Computed values

Bi2O2Te [I4/mmm, no. 139], Sr-on-Bi substitution, 1 in 10 | r2SCAN+D3(BJ)+SOC (remark: doubtful: it includes the strain energy of another functional's geometry) | substitution energy E_sub: -4.4 eV
Na2Li2ZrO4 [C2/m, no. 12] | r²SCAN | volume: 12 Å3/atom
KAcSeS [R3m, no. 160] | r2SCAN+rVV10 | hull distance: 3 meV per atom | cohesive energy of the solid: 4.78 eV/atom | D_calc: 4.85 g/cm^3 | E_form (SOC): -2.139 eV/atom
SnSiF6 [C2/c, no. 15] | HSE06 | electronic part of the relative permittivity (ε_el): 2.48 | optical index n: 1.58 | optical anisotropy Δn: 0.029 | normal-incidence reflectance below the band gap: 0.050 | high-frequency polarizability α_∞: 8.07 Å³ per formula unit
Lu3Cu4Ge4 [Immm, no. 71] | r²SCAN | modulus of rigidity (G): 75.7 GPa | Young's modulus E: 186 GPa | Poisson's ratio (μ): 0.23 | D_calc: 9.70 g/cm^3 | bulk modulus of elasticity: 113 GPa | A^U: 0.10
Sc2Rh5ZnB2 [P4/mbm, no. 127], (210) face, Sc-terminated, with Sc and Rh3Zn beneath | r²SCAN | electron work function: 4.1 eV
Y2InSn3 [Amm2, no. 38], (115) face | r²SCAN | surface energy γ: 0.9 J/m²
In5AlP5As [Pm] | GW (G0W0@PBE) | computed largest energy gap near the Fermi level: 1.258 eV | computed HOMO-LUMO gap: 1.258 eV
C8H9NO9Zn [P-1, no. 2] | r2SCAN+rVV10 | N 2p orbital occupancy per atom: 1.8 | occupied N 2p band center relative to the valence band maximum: -7.68 eV | H 1s orbital occupancy per atom: 0.5 | occupied H 1s band center relative to the valence band maximum: -6.28 eV | Zn 3d orbital occupancy per atom: 10 | occupied Zn 3d band center relative to the valence band maximum: -3.49 eV
eta-carbide W6Fe6C, (111) face, terminated by 3 W, with Fe beneath | r²SCAN | electron work function: 4.6 eV
Na3Ca3AlP4 [P63mc, no. 186], at 600 K | r²SCAN | wavenumber below which modes carry 50% of the heat in a polycrystal with 100 nm grains: 53 cm-1 | wavenumber below which modes carry 90% of the heat in a polycrystal with 100 nm grains: 195 cm-1
Cd3O2S [Cc, no. 9], holes | HSE06+SOC | Seebeck coefficient at 600 K and a carrier concentration of 1e+18 cm⁻³: 677 μV/K | Seebeck coefficient at 600 K and a carrier concentration of 1e+19 cm⁻³: 479 μV/K | Seebeck coefficient at 600 K and a carrier concentration of 1e+20 cm⁻³: 289 μV/K | Seebeck coefficient at 600 K and a carrier concentration of 1e+21 cm⁻³: 139 μV/K